DFT results

SevenNet-l3i5 (machine-learned potential) run on Pt2Rh [P-3m1] finished: volume of the conventional unit cell = 46.17 Å³, number of formula units Z = 1
optB86b-vdW run on InAlTeS [P3m1] finished: volume of the conventional unit cell = 114.4 Å³, number of formula units Z = 1
HSE06 run on Lu4Al2O9 [P21/c] finished: volume of the conventional unit cell = 780.6 Å³, number of formula units Z = 4
PET-OMat-S (machine-learned potential) run on CuHg2GaTe3S [Cm] finished: volume of the conventional unit cell (Z = 2) = 475.8 Å³
PBEsol run on NaLaAl2Ge2 [Pmm2] finished: volume of the conventional unit cell = 139.1 Å³, number of formula units Z = 1, volume per atom = 23.19 Å³
PET-OMAD-S (machine-learned potential) run on Ta2WMo2 [Fmmm] finished: volume of the conventional unit cell = 325.4 Å³, number of atoms in the cell = 20
r2SCAN+U+rVV10 run on CrTiF8 [Cmm2] finished: volume of the conventional unit cell = 235.8 Å³, number of atoms in the cell = 20
r2SCAN run on Cu3Pt3NiSn [Amm2] finished: volume of the conventional unit cell (Z = 2) = 223.9 Å³
PET-MAD-S 1.6 (machine-learned potential) run on Ge3ZnS4 [R-3m] finished: volume of the conventional unit cell (hexagonal axes, Z = 3) = 454.5 Å³
r2SCAN run on Pa2BeB10 [Cmmm] finished: volume of the conventional unit cell = 494.0 Å³, number of atoms in the cell = 52
r2SCAN run on La2RhGa8 [P4/mmm] finished: volume of the conventional unit cell = 224.1 Å³, number of formula units Z = 1
RPBE run on SrCaAl4Si4 [P2/m] finished: volume of the conventional unit cell = 224.2 Å³, number of formula units Z = 1